{"compound": "MgCd3Se3S", "space_group": "R3m", "method": "WC", "remark": "doubtful: it includes the strain energy of another functional's geometry", "energy of mixing ΔE_mix (reference states: MgCd₃S₄ and MgCd₃Se₄, both in space group P4̄3m) [meV atom⁻¹]": 4.166}